Compound, Space group, Method, Result
MnFe4Pd15, "P4/mmm, No. 123", DFT-r2SCAN, unit-cell volume 289.2 Å³; number of formula units Z 1
Ni5Ga3, Cmmm, DFT-PBEsol, unit-cell volume (Z = 2) 182.9 Å³
Pb4CdTe5, C2/m, DFT-r2SCAN, unit-cell volume (20 atoms) 669.5 Å³; volume per atom 33.47 Å³
Na2Pd3O4, Immm, DFT-PBEsol, unit-cell volume (Z = 2) 219.9 Å³
Ge13Si3, "Cm, No. 8", PET-OMat-S (machine-learned potential), unit-cell volume 740.5 Å³; number of formula units Z 2; volume per atom 23.14 Å³
C8H10O8P2U, "P21/c, No. 14", r2SCAN+rVV10, unit-cell volume (Z = 2) 618.3 Å³
Te4TiGeO12, "P-1, No. 2", DFT-PBEsol, unit-cell volume 276.9 Å³; number of atoms in the cell 18
NiP, "Pbca, No. 61", PET-OMat-S (machine-learned potential), unit-cell volume 204.0 Å³; number of atoms in the cell 16
Ta2Nb2As4Sb3P, Cm, DFT-PBEsol, unit-cell volume (24 atoms) 457.1 Å³
Cu2Si, "R-3m, No. 166", HISS, unit-cell volume (hexagonal axes) 236.7 Å³; number of formula units Z 6
LaBiV2O8, "I-4m2, No. 119", DFT-r2SCAN, unit-cell volume 355.1 Å³; number of formula units Z 2
Ti2Rh4Sn3, "R-3m, No. 166", DFT-r2SCAN, "unit-cell volume (hexagonal axes, 27 atoms) 463.9 Å³"
Co3Pd4, "C2/m, No. 12", EAM (force field), unit-cell volume (14 atoms) 187.5 Å³
BaPbCl4, "P4/mmm, No. 123", DFT (LDA), unit-cell volume 168.1 Å³; number of formula units Z 1
Sc3WN4, P2/c, PET-OMat-S (machine-learned potential), unit-cell volume 175.0 Å³; number of atoms in the cell 16
Pt2GeSi, "Pmc21, No. 26", TPSS, unit-cell volume 126.5 Å³; number of formula units Z 2
zinc-blende SiGe, "F-43m, No. 216", DFT-PBEsol, unit-cell volume 169.9 Å³; number of formula units Z 4
CdSO4, "Cmcm, No. 63", r2SCANh, unit-cell volume (Z = 4) 313.9 Å³; volume per atom 13.08 Å³
EuHAt, "P4/nmm, No. 129", r2SCAN+rVV10, unit-cell volume 158.2 Å³; number of atoms in the cell 6
BaSrCaB2O6, "Cm, No. 8", r2SCAN+D3(BJ), unit-cell volume 287.4 Å³; number of formula units Z 2
Cu6ZnAl2, "C2/c, No. 15", DFT-r2SCAN, unit-cell volume 444.2 Å³; number of atoms in the cell 36
B1 InAs, -, DFT-PBEsol, unit-cell volume 180.7 Å³; number of atoms in the cell 8
Co3CuBi8, "R-3, No. 148", DFT-PBE, "unit-cell volume (hexagonal axes, Z = 3) 862.9 Å³"
CdPb5Se6, "C2/m, No. 12", DFT-PBEsol, unit-cell volume (24 atoms) 657.7 Å³